First-principles data

Cu2GeO3 in Cmc21 by HSE → conventional cell volume (Z = 4) 485.5 Å³
cubic Ti1 V4 W1 in #216 by PET-OMat-S (machine-learned potential) → conventional cell volume 347.9 Å³, number of atoms in the cell 24
ZrMoS4 in Cm by r2SCAN+D3(BJ) → conventional cell volume (12 atoms) 238.4 Å³
Au3BiS4 in I-42m by DFT-LDA → conventional cell volume 372.1 Å³, number of formula units Z 2
hexagonal Co1 Ga2 Zr6 in #189 by GGA-PBEsol → conventional cell volume 172.7 Å³, number of formula units Z 1
hexagonal Gd1 In1 Pd1 Pt1 in #186 by r²SCAN → conventional cell volume (Z = 2) 163.9 Å³
hexagonal Cs1 F4 Mo1 in #189 by r²SCAN → conventional cell volume 348.7 Å³, number of atoms in the cell 18
monoclinic As2 Fe2 N1 Sr2 in #12 by DFT-LDA → conventional cell volume (Z = 2) 239.5 Å³
rhombohedral P4 Se1 Y5 in #166 by HSE → conventional cell volume (hexagonal axes, Z = 3) 687.6 Å³
YRh2In in Fm-3m by r²SCAN → conventional cell volume (16 atoms) 287.4 Å³
rhombohedral Al1 Ga1 O6 Sc2 in #146 by GGA-PBEsol → conventional cell volume (hexagonal axes) 309.0 Å³, number of atoms in the cell 30
cubic Ba1 O6 Pb1 Sc1 Ti1 in #216 by MS-B86bl (remark: doubtful) → conventional cell volume 547.5 Å³, number of formula units Z 4
tetragonal Ca1 Co2 Pb1 Si1 in #107 by r²SCAN → conventional cell volume (10 atoms) 178.7 Å³
tetragonal Ca1 Hf1 N2 in #141 by HSE → conventional cell volume (16 atoms) 206.1 Å³
monoclinic O5 Sb1 Ta1 in #6 by GGA-PBE → conventional cell volume (Z = 1) 98.88 Å³, volume per atom 14.13 Å³
orthorhombic Br1 Cl1 O2 Rb6 in #65 by MACE-MPA-0 (machine-learned potential) → conventional cell volume (20 atoms) 665.7 Å³